First-principles data

C15H18O3S2 (Cc, #9)
functional: r2SCAN+rVV10 shifted to the HSE06 gap
onset of direct absorption at 1 per μm: 3.47 eV
calculated onset above band gap: 0.00 eV
onset of direct absorption at 10 per μm: 3.49 eV
direct absorption at 589 nm: 0.00 per μm
efficiency of an ideal solar cell 0.5 μm thick by direct absorption: 1.3 %

Au2 Si2 Y1 (I4/mmm, #139)
functional: r²SCAN
superconducting gap: 0.025 meV
London penetration depth: 46 nm
coherence length: 5100 nm
Sommerfeld coefficient with phonon enhancement: 4.0 mJ/(K² mol of formula units)
states of both spins at Fermi level: 0.25 per eV per atom
plasma energy: 5.0 eV

NaBa3Ca3 (I4mm)
functional: r²SCAN
largest atomic moment: 0.11 μB
magnetisation: 0.02 T
size of the spin polarisation at Fermi level: 44 %

Au6 La1 Pd6 (Immm, #71)
functional: r²SCAN
resistivity times mean free path along worst axis: 19.4 ×10⁻¹⁶ Ω m²

Cu2 Hf1 In1 (Fm-3m, #225)
functional: r²SCAN
electron phonon coupling lambda: 0.30
three lowest branches share of lambda: 52 %
superconducting temperature: 0.00 K
superconducting temperature anisotropic: 0.00 K
Sommerfeld coefficient with phonon enhancement: 3.7 mJ/(K² mol of formula units)
states of both spins at Fermi level: 0.30 per eV per atom

orthorhombic Fe2Mo3O12
functional: r2SCAN+U
isochoric specific heat at 298 K: 0.531 J/(g K)

La3 Mn1 N5 (I4/mcm, #140)
functional: r²SCAN
electrons per atom (filled shells, La 5d): 1.4
band centre from the Fermi level (filled shells, La 5d): -3.10 eV
electrons per atom (filled shells, La 4f): 0.2
band centre from the Fermi level (filled shells, La 4f): -2.03 eV
electrons per atom (filled shells, Mn 3d): 5.0
band centre from the Fermi level (filled shells, Mn 3d): -4.64 eV

CoNbTe5 (Cmcm)
functional: HSE
calculated band gap with spin-orbit coupling: 0.00 eV

ordered In0.5Al0.5Sb (I-42d, #122), Ce_In, in the growth limit that most favours this defect
functional: r2SCAN+rVV10 with HSE06 band edges
formation energy with Fermi level in mid gap: 2.24 eV

Ag1 Ba1 La1 S1 Se2 (Cmcm, #63), V_Ag, in the growth limit that most favours this defect
functional: r2SCAN+rVV10 with HSE06 band edges
remark: further charges may be stable
formation energy with Fermi level in mid gap: 0.27 eV

Ca4Ni3(CN)2C (C2/m)
functional: r²SCAN
shear modulus: 37.9 GPa
Young's modulus: 98.8 GPa
Poisson ratio: 0.30
density: 3.74 g/cm³
hydrostatic bulk modulus: 82.4 GPa
universal anisotropy index: 2.0

Al3 V5 (I-4m2, #119)
functional: r²SCAN
density of states within about 0.2 eV of the Fermi level: 0.625 states/eV per atom

B2 Ca1 Ge1 O6 (R-3, #148)
functional: DFT-LDA
volume: 9.7 Å³/atom

Mn2 Si2 Tb1 (I4/mmm, #139)
functional: r²SCAN
mean Bader charge (Tb): 1.55 e
mean Bader charge (Mn): 0.28 e
mean Bader charge (Si): -1.05 e

Al16 Hf6 Pt7 (Fm-3m, #225)
functional: r²SCAN
mean linear thermal expansion at 300 K: 8.9 ppm/K
mean linear thermal expansion from 300 to 1000 K: 9.5 ppm/K
fully quasi harmonic thermal expansion at 300 K: 9.3 ppm/K
mean Gruneisen parameter at 300 K: 1.79
thermal pressure at 300 K: 4.2 MPa/K
zero point swelling: 0.44 % of volume

Ga3 Y5 (P4/ncc, #130), (001) facet, top layer Ga, then 4 Y
functional: r²SCAN
outer atoms move out from slab middle (Ga): -0.61 Å